DFT results

trigonal YbMg2Sb2 (10-11) (No. 164), Mg termination above Sb
functional: r²SCAN+rVV10
workfunction: 2.95 eV

NiIn(BO3)2 (P-1)
functional: r²SCAN+U shifted to the HSE06 gap
refractive index (589 nm, 57° from c): 2.02
refractive index (589 nm, 34° from c): 2.80
index of refraction at 589 nm along a principal axis tilted 27° from a: 3.06

LaNiSi (P21/c)
functional: r2SCAN
unscreened intraband plasma energy: 2.57 eV
minimum unscreened plasma energy over polarizations: 2.32 eV
first (lowest) plasmon energy: 13.84 eV
solar absorptance α_s (opaque): 46 %
daylight transmittance of a 10 nm film: 25 %
width of the photon-energy range with hyperbolic dispersion: 0.00 eV

rhombohedral ZrAg2Zn9 (No. 166)
functional: r2SCAN
average volume per atom: 15.2 A^3/atom

orthorhombic Sr2Pd2Bi (No. 71)
functional: r²SCAN+rVV10
per-atom electron population of the occupied Pd(4d) states: 9.6
occupied Pd 4d band centre relative to E_F: -2.65 eV
per-atom electron population of the occupied Bi(6s) states: 1.8
occupied Bi 6s band centre relative to E_F: -11.10 eV
per-atom electron population of the occupied Bi(6p) states: 4.2
occupied Bi 6p band centre relative to E_F: -2.58 eV

CoMn2S4 (Fd-3m)
functional: r2SCAN
per-atom electron population of the occupied Co(3d) states: 7.5
occupied Co 3d band centre relative to E_F: -2.66 eV
per-atom electron population of the occupied Mn(3d) states: 5.3
occupied Mn 3d band centre relative to E_F: -3.45 eV
per-atom electron population of the occupied S(3p) states: 4.8
occupied S 3p band centre relative to E_F: -3.78 eV

Cu2InO4 (I41/a)
functional: r²SCAN+U
site magnetic moment (max.): 0.63 μB
saturation magnetisation μ_0M_s: 0.00 T

LaPdCuAl5 (Imm2)
functional: r2SCAN
DOS at the Fermi level: 0.31 per eV per atom

rhombohedral ordered Zn0.5Cd0.5TiO3 (No. 146), 1 + 1 superlattice
functional: WC
directional harmonic mean hole mass ⟨1/m_h*⟩⁻¹: 1.731 m₀

orthorhombic C8H20BNaO4 (No. 18)
functional: r²SCAN+rVV10
bulk modulus B_0: 10 GPa

NaLiRuF6 (C2/c)
functional: r2SCAN
magnitude of the Li quadrupole coupling constant: 0.051 MHz
max. NQR freq. (Li): 0.026 MHz
V_zz(Ru): 22.8 ×10²¹ V/m²
EFG asymmetry parameter η at the Ru site: 0.36
magnitude of the Ru quadrupole coupling constant: 253 MHz
max. NQR freq. (Ru): 74.1 MHz

cubic barium polonide (No. 225)
functional: r²SCAN+rVV10
Bader partial charge averaged over Ba sites: 1.38 e
Bader partial charge averaged over Po sites: -1.38 e